First-principles data

With r²SCAN, we obtain for SrLaNi8B2 (space group No. 191) a cell volume V (Z = 1) of 153.5 Å³.
With PBEsol, we obtain for ordered ZnS0.25Te0.75 (space group No. 38) a cell volume of 410.5 Å³ and a number of atoms in the cell of 16.
With PBEsol, we obtain for Co4SiGe (space group P21/m) a unit cell volume of 128.0 Å³ and a number of formula units Z of 2.
With HISS, we obtain for W2Mo5Co (space group No. 47) a cell volume of 120.4 Å³ and a number of atoms in the cell of 8.
With PET-MAD-S 1.6 (machine-learned potential), we obtain for InAl3P2As2 (space group Cm) a volume of the unit cell of 366.9 Å³ and a number of formula units Z of 2.
Calculations on Al2Nb2O7 (space group No. 12) with HSE06 yield a unit cell volume (22 atoms) of 247.7 Å³.
Calculations on LiCo2Ge4 (space group No. 166) with r²SCAN yield a unit-cell volume (hexagonal axes) of 282.0 Å³, a number of atoms in the cell of 21 and a volume per atom of 13.43 Å³.
With LDA, we obtain for Zr4InO2Se (space group No. 187) a volume of the unit cell (Z = 1) of 128.3 Å³ and a volume per atom of 16.03 Å³.
With PBEsol, we obtain for fluorite-type PtGa2 (space group No. 225) a conventional cell volume (Z = 4) of 207.7 Å³ and a volume per atom of 17.31 Å³.
Calculations on CdInAsS (space group R3m) with sX-LDA yield a volume of the conventional unit cell (hexagonal axes, Z = 3) of 314.9 Å³.
Calculations on AsF5 (space group P63/mmc) with r2SCAN+D4 yield a volume of the conventional unit cell of 169.8 Å³ and a number of atoms in the cell of 12.
With r²SCAN, we obtain for Cs3Fe4(PO4)4 (space group No. 1) a cell volume V (Z = 1) of 464.1 Å³.